Computed values

A (11$\bar{1}$) slab of K$_3$BAs$_2$ in C2/c, no. 15 (outermost layer K, subsurface As, from the bulk band edges) was studied in r2SCAN+rVV10, where its E$_{vac}$ − E$_{CBM}$ equals 1.4 eV.

Within PBEsol, SnScMg$_2$ in P4/mmm, no. 123 is found to have a lowest zone-center optical phonon frequency (negative if imaginary) of 143.1 cm-1, a ρ$_{ph}$(300 K) in the ab plane of 9.520 micro-ohm cm, a ρ$_{ph}$(300 K) along c of 11.77 micro-ohm cm, a λ$_{ep}$ of 0.161 and an electronic mean free path at T = 300 K of 17.08 nm.

Within r2SCAN, the Zr 3d core level of Ti$_7$ZrN$_8$ in Fm$\bar{3}$m, no. 225 (reference: zirconium, in space group 194) is found to have a Fermi-level-referenced binding energy (BE) of 179.41 eV, a core-level shift of 0.61 eV, a core-level shift in the initial-state approximation of 0.15 eV and a core-level shift due to final-state effects of 0.46 eV.

Within optPBE-vdW, a (11$\bar{2}$0) slab of Pb$_3$Mg$_2$S$_4$Se in R$\bar{3}$m, no. 166 (d$_{slab}$ = 4.0 Å) is found to have a VBM depth below vacuum of 5.5 eV.

Within r2SCAN, a (0001) slab of SnPtEr in P$\bar{6}$2m, no. 189 (outermost layer Pt$_2$Sn$_3$, subsurface Er$_3$Pt and, on the other side, outermost layer Er$_3$Pt, subsurface Pt$_2$Sn$_3$) is found to have an average surface energy of 1.53 J m-2 and a directionally averaged mean tensile surface stress f of 0.8 N/m.

Ruddlesden-Popper Mn$_2$NdSr$_2$O$_7$ was studied in r2SCAN, where its bulk modulus equals 159 GPa.

Within r2SCAN, SnPd$_6$Hf in P4/mmm, no. 123 is found to have an interband ε$_2$ at 3 eV of 14 and an interband ε$_2$ at 5 eV of 7.8.

Cu$_3$LaBa$_2$O$_7$ in P4mm, no. 99 was studied in r2SCAN, where its barium 5p occupation number per atom equals 5.9, its occupied Ba 5p band center relative to the Fermi level equals -11.06 eV, its lanthanum 5d occupation number per atom equals 1.2, its occupied La 5d band center relative to the Fermi level equals -3.52 eV, its lanthanum 4f occupation number per atom equals 0.3 and its occupied La 4f band center relative to the Fermi level equals -2.28 eV.

Holes in SnCd$_2$SiP$_4$ in I$\bar{4}$, no. 82 was studied in HSE06 with spin–orbit coupling, where its thermopower at 600 K for a doping level of 1e+18 cm⁻³ equals 662 μV/K, its thermopower at 600 K for a doping level of 1e+19 cm⁻³ equals 464 μV/K, its thermopower at 600 K for a doping level of 1e+20 cm⁻³ equals 274 μV/K and its thermopower at 600 K for a doping level of 1e+21 cm⁻³ equals 116 μV/K.

Within r2SCAN, Ga on Si's site next to a vacancy of Si in diamond cubic Si in Fd-3m is found to have an association energy (positive = bound) for $\mathrm{Ga_{Si}}^{-}$ + $\mathrm{v_{Si}}^{2+}$ ⇌ ($\mathrm{Ga_{Si}}$-$\mathrm{v_{Si}}$)$^{+}$ of 1.48 eV, an association energy (positive = bound) for $\mathrm{Ga_{Si}}^{-}$ + $\mathrm{v_{Si}}^{+}$ ⇌ ($\mathrm{Ga_{Si}}$-$\mathrm{v_{Si}}$)$^{0}$ of 1.25 eV and an association energy (positive = bound) for $\mathrm{Ga_{Si}}^{-}$ + $\mathrm{v_{Si}}^{0}$ ⇌ ($\mathrm{Ga_{Si}}$-$\mathrm{v_{Si}}$)$^{-}$ of 0.87 eV.

RhCrO$_4$ in I4$_1$md, no. 109 was studied in r2SCAN+U, where its unscreened free-electron (Drude) plasma energy equals 2.03 eV, its smallest principal value of unscreened ħω_p equals 1.94 eV, its lowest plasmon energy equals 10.39 eV, its fraction of incident sunlight absorbed by an opaque specimen equals 68 %, its VLT (10 nm film) equals 70 % and its energy width ΔE of the hyperbolic window equals 0.00 eV.

Bi$_3$PtPd$_4$Ba$_2$ in P$\bar{4}$m2, no. 115 was studied in r2SCAN+rVV10, where its electronic density of states N(E$_F$) with SO coupling equals 0.62 per eV per atom.